DFT results

With PBE, we obtain for trigonal O6 Sb1 Sr1 Ta1 (P312) a total spin moment per formula unit of 0.00 μB.
Calculations on CaRhCoP2 (I-4m2) with LDA (remark: other calculations of this phase find no net moment) yield a total magnetic moment of 0.63 μB per formula unit.
Calculations on monoclinic Co1 Mg2 Nb2 O8 (C2/c) with r2SCAN+U (remark: the magnetic order is undecided) yield a total magnetic moment of 3.00 μB per formula unit.
Calculations on hexagonal Hf1 Mn1 Ni6 (P6<sub>3</sub>/mmc) with r2SCAN yield a total spin moment of 5.38 μB/formula unit.